First-principles data

[r2SCAN] triclinic TlIrF8 [P-1, triclinic]: density = 6.25 g/cm³, energy above competing phases = 45 meV/atom, cohesive energy = 3.37 eV/atom
[r2SCAN+U+rVV10] monoclinic K2Mo2O5(C2O4)2·2H2O [P2_1/c, monoclinic]: density = 2.77 g/cm³, energy above competing phases = 95 meV/atom